Calculated properties

triclinic Cu$_{3}$AuGa$_{4}$Te$_{8}$ (P1, No. 1); r²SCAN+rVV10; volume of the conventional unit cell: 440.6 Å³; number of formula units Z: 1